V (vanadium metal) (space group Im-3m, no. 229), -1% isotropic strain within the (111) plane by PBEsol+DMFT → Sommerfeld coefficient γ 5.556 mJ/(mol K²); vs experimental value: unstrained V (Im-3m): Sommerfeld coefficient 9.82 mJ/(mol K²)
Ta2Mo intermetallic (space group C2/m, no. 12), (100) surface plane, 4.0 Å thick layer by PBEsol+DMFT → Sommerfeld coefficient γ 11.289 mJ/(mol K²)